First-principles data

vdW-DF-cx run on tetragonal AuMoTi2 (#123) finished: conventional cell volume (4 atoms) = 64.03 Å³, volume per atom = 16.01 Å³
PBEsol run on monoclinic Zn3HgSnS3Te2 (#8) finished: cell volume (20 atoms) = 502.6 Å³, volume per atom = 25.13 Å³
PBEsol run on orthorhombic InBa4SbO8 (#65) finished: unit cell volume (Z = 2) = 457.0 Å³, volume per atom = 16.32 Å³
PBEsol run on orthorhombic HfSiC2 (#25) finished: unit-cell volume = 49.14 Å³, number of formula units Z = 1
HSE06 run on tetragonal Ga2AsBi (#122) finished: volume of the conventional unit cell = 433.2 Å³, number of atoms in the cell = 16
r2SCAN run on monoclinic HfLaO3F (#7) finished: unit cell volume (12 atoms) = 172.3 Å³, volume per atom = 14.36 Å³
r²SCAN+rVV10 run on CsCl-type AlRu finished: volume of the unit cell = 26.45 Å³, number of atoms in the cell = 2
r2SCAN run on monoclinic NpY3Ca2N6 (#12) finished: cell volume (24 atoms) = 353.0 Å³